Simulation summary

At the r2SCAN0 level, beta-NaFeO2-type lithium thiogallate shows a unit cell volume of 318.9 Å³, a number of formula units Z of 4 and a volume per atom of 19.93 Å³.
At the r2SCAN+rVV10 level, lithium cyanamide (Pnnm) shows a unit cell volume of 102.3 Å³ and a number of atoms in the cell of 10.
At the DFT-r2SCAN level, RbTa2O5F (I-4m2) shows a unit cell volume (Z = 4) of 578.9 Å³.
At the DFT-r2SCAN level, MgZn5SSe5 (Pm) shows a unit-cell volume (Z = 1) of 272.7 Å³ and a volume per atom of 22.73 Å³.
According to DFT-PBE, sodium stannate (C2/m) has a volume of the unit cell (Z = 4) of 302.2 Å³.
At the DFT (LDA) level, beta-O (R-3m) shows a unit cell volume (hexagonal axes, 6 atoms) of 86.08 Å³.
At the r2SCAN+rVV10 level, Rh2Si (Pnma) shows a volume of the unit cell (Z = 4) of 156.2 Å³.
At the DFT-r2SCAN level, Zr5Pd4CuSn5 (Imm2) shows a unit cell volume (Z = 6) of 1902 Å³.